Within GGA-PBE, CuAlO2 in P4mm is found to have a cell volume of 43.95 Å³ and a number of atoms in the cell of 4.
HfNb5B4 in P4/m was studied in mBEEF, where its cell volume equals 126.7 Å³ and its number of formula units Z equals 1.